Computed values

Q: What does DFT-PBEsol give for HgMoIr2 (P4/mmm)?
A: The cell volume is 62.49 Å³ and the number of atoms in the cell is 4.

Task: estimate the DFT-PBE result for ErAuSn (P6_3mc).
Answer: cell volume V 141.2 Å³ and number of atoms in the cell 6

Task: estimate the OFR2 result for NbFeSb (niobium iron antimonide) (F-43m).
Answer: volume of the unit cell 206.2 Å³ and number of formula units Z 4

Q: What does DFT-HSE06 give for AlTiAsO6 (P4_2nm)?
A: The cell volume V (18 atoms) is 168.7 Å³.

Q: What does DFT-PBEsol give for Zn2PBr (I-42d)?
A: The unit cell volume is 366.2 Å³, the number of formula units Z is 4 and the volume per atom is 22.89 Å³.

Task: estimate the PET-OMAD-S (machine-learned potential) result for RbCsSc2S4 (P-6m2).
Answer: cell volume 192.7 Å³ and number of atoms in the cell 8

Q: What does PET-OMAD-S (machine-learned potential) give for AlSb (aluminum antimonide) (Immm)?
A: The unit cell volume (4 atoms) is 89.48 Å³ and the volume per atom is 22.37 Å³.

Task: estimate the r2SCAN+D3 result for P-phase NaNbO3 (Pbcm).
Answer: cell volume 468.4 Å³ and number of formula units Z 8